First-principles data

TaMoZn4 in F-43m
functional: r²SCAN
K_0: 178 GPa

PbTe in Cmcm
functional: GFN1-xTB (tight binding)
K_0: 93 GPa
experimental value: PbTe (Fm-3m): bulk modulus = 42.6 GPa (single crystal, 200 K, from single-crystal elastic constants)

Ba2RuCoO6 in Fm-3m
functional: MACE-MPA-0 (machine-learned potential)
K_0: 118 GPa

Li2AgPS4 in Pmn21
functional: r²SCAN
K_0: 40 GPa